Calculated properties

La3ScIn4 [I4mm] | WC | calculated energy gap: 0.0 eV
AsO2 [Pnma] | HSE06 | total magnetic moment per atom: 0.0 μ_B/atom
NbMoCo6 [P-6m2] | PBEsol | elastic modulus C33: 534.3 GPa | elastic modulus C44: 127.1 GPa | VRH Poisson's ratio: 0.283 | vL (polycrystal): 6.874 km/s | polycrystalline shear wave velocity: 3.784 km/s | ΘD (elastic): 559.8 K
BiSbSeTe2, 2D form, parallel bilayer, Te-on-Te stacking | MACE-MPA-0+D3(BJ) (machine-learned potential) | bilayer E_bind per unit area: 0.261 J m⁻²